hexagonal TiO2 (titanium dioxide) [P6222, no. 180] by GGA-PBEsol => volume of the conventional unit cell (Z = 3) 176.7 Å³